Formula; Space group; Theory; Permittivity at 633 nm (ε1); Permittivity at 633 nm (ε2)
Y2NiRh3Ga4; P-4m2; DFT-r2SCAN; -4.9; 15
Ca4Ag2N; I41/amd; DFT-r2SCAN; 5.5; 9.6
TiAl3-type Pd3In; -; DFT-r2SCAN; -8.3; 21
MgHfP2; R-3m; DFT-r2SCAN; 2.8; 27
LuPtGa; Pnma; DFT-r2SCAN; -1.5; 11
CaYAgIn; F-43m; DFT-r2SCAN; 1.2; 14
ZrIrPdAl; F-43m; DFT-r2SCAN; 1.4; 11
HfPtAu2; Pmmn; DFT-r2SCAN; 9.0; 14
Ag3Au8In; P2/m; DFT-r2SCAN; -14; 4.7
LaRu3Si2; P6/mmm; DFT-r2SCAN; 7.5; 20
CaCu3Ni4O12; Im-3; r2SCAN+U; 1.3; 8.1
Y2CoCuGe4; Amm2; DFT-r2SCAN; 2.1; 19
Li2SrZn2Ge2; R-3m; DFT-r2SCAN; 13; 12
Hf4Rh5In; P4/mmm; DFT-r2SCAN; -0.72; 11
BaMg2RuGa; P4/mmm; DFT-r2SCAN; 5.7; 6.9
PrAg2Ge2; I4/mmm; DFT-r2SCAN; -0.13; 14
Ra2SrRuO6; Fm-3m; DFT-r2SCAN; 6.1; 3.0
LuNiC2; Amm2; DFT-r2SCAN; 8.8; 15
Ca4ZrTa3N8; R-3m; DFT-r2SCAN; 3.6; 2.4
Ca2Ni2Sn; C2/c; DFT-r2SCAN; -3.7; 15
SrAuSn2; P21/m; DFT-r2SCAN; 2.5; 16
Pd2PtAg5; Immm; DFT-r2SCAN; -7.5; 15
HfAuGa; P-6m2; DFT-r2SCAN; 14; 24
La5Ni2Au5; C2/m; DFT-r2SCAN; -5.8; 16
Ag4Au5Sn; P4/mmm; DFT-r2SCAN; -18; 11
SrCaCu2Ga2; P-3m1; DFT-r2SCAN; -13; 7.8
Pd5AuBi; P4/mmm; DFT-r2SCAN; -8.6; 17
Ta3NbC4; Cmmm; DFT-r2SCAN; -8.3; 9.3
Ba3Pd2Sn7; Cmmm; DFT-r2SCAN; -4.6; 15
CaPtGe; Pnma; DFT-r2SCAN; -4.0; 10
Ba2RuIrSi2; P-4m2; r2SCAN+rVV10; 2.0; 8.3
Pd8Ga2Se; C2/m; DFT-r2SCAN; -1.2; 19